Computed values

- Ga$_4$GeSiTe$_4$ in P3m1, no. 156: r²SCAN+rVV10 conventional cell volume 283.8 Å³, number of formula units Z 1, volume per atom 28.38 Å³
- Cu$_4$O$_3$ in I$\bar{4}$3d, no. 220: DFT-r2SCAN unit-cell volume (Z = 4) 353.1 Å³, volume per atom 12.61 Å³
- TlYO$_3$ in R$\bar{3}$, no. 148: DFT-r2SCAN volume of the unit cell (hexagonal axes, 30 atoms) 435.0 Å³, volume per atom 14.50 Å³
- IrAuCu$_2$ in R3m, no. 160: BLYP cell volume V (hexagonal axes) 180.7 Å³, number of atoms in the cell 12
- simple cubic Bi in Pm-3m: SCAN cell volume 33.62 Å³, number of atoms in the cell 1
- Al$_2$S$_2$Se in I4$_1$md, no. 109: WC unit-cell volume 482.7 Å³, number of atoms in the cell 20, volume per atom 24.13 Å³
- PdAu$_2$Ga in Fmmm, no. 69: HISS volume of the conventional unit cell 518.4 Å³, number of formula units Z 8, volume per atom 16.20 Å³
- Ge$_2$Sn$_5$C in Amm2, no. 38: DFT-r2SCAN unit cell volume (16 atoms) 436.7 Å³
- HgZnCd$_3$STe$_4$ in P1, no. 1: DFT-r2SCAN conventional cell volume 316.1 Å³, number of formula units Z 1
- Cs$_2$RbScBr$_6$ in Fm$\bar{3}$m, no. 225: DFT-r2SCAN unit cell volume (Z = 4) 1613 Å³
- Zr$_3$VO$_8$ in Pm$\bar{3}$m, no. 221: DFT-r2SCAN volume of the conventional unit cell 125.7 Å³, number of formula units Z 1, volume per atom 10.47 Å³
- CsLi$_2$Bi in Pmmn, no. 59: WC unit cell volume (Z = 2) 263.4 Å³
- BaPbZr2O6 in P4/mmm: DFT-r2SCAN unit cell volume (Z = 1) 146.3 Å³
- monoclinic Ga$_{4}$S$_{2}$SeTe in Cm: HSE06+D3 conventional cell volume 406.3 Å³, number of formula units Z 2
- La$_2$O$_2$Se in P$\bar{3}$m1, no. 164: PET-OMAD-S (machine-learned potential) volume of the unit cell (Z = 1) 101.8 Å³, volume per atom 20.35 Å³
- Nb3VSe4Te4 in P3m1: PBE+D3(BJ) volume of the unit cell 267.3 Å³, number of formula units Z 1